{"compound": "LiAlZr6I12", "space_group": "R-3", "system": "(10-11) surface", "method": "r2SCAN+rVV10", "surface energy [J/m²]": 0.25}